Simulation summary

NaPaO3 (Pm-3m) was studied in HSE06, where its computed minimum direct band gap equals 4.69 eV. Within HSE06, CdC12N2H10Br2 (P-1) is found to have a computed minimum direct band gap of 3.19 eV and a computed SOC-corrected band gap of 3.16 eV. Within HSE06, Pd3P2S8 (P-3m1) is found to have a computed minimum direct band gap of 2.79 eV and a computed SOC-corrected band gap of 2.52 eV. Experiment gives it an optical gap of 2.2 eV (approximate value). Within HSE06, orthorhombic PbBiO2Br (Cmcm, no. 63) is found to have a computed minimum direct band gap of 3.15 eV, a computed SOC-corrected band gap of 2.68 eV and a computed minimum direct band gap with spin-orbit coupling of 2.98 eV. Experimentally, PbBiO2Br (I4/mmm) has a band gap of 2.47 eV. Within HSE06, monoclinic Rb3TlCl6 (P21/c, no. 14) is found to have a computed minimum direct band gap of 3.57 eV, a computed SOC-corrected band gap of 3.56 eV and a computed minimum direct band gap with spin-orbit coupling of 3.56 eV. orthorhombic ScSbS3 (Pnma, no. 62) was studied in HSE06, where its computed minimum direct band gap equals 2.24 eV and its computed SOC-corrected band gap equals 2.13 eV. monoclinic FeO (C2/m, no. 12) was studied in HSE06, where its computed minimum direct band gap equals 1.72 eV. monoclinic Eu3Os2O10 (C2/m, no. 12) was studied in HSE06, where its computed minimum direct band gap equals 0.59 eV.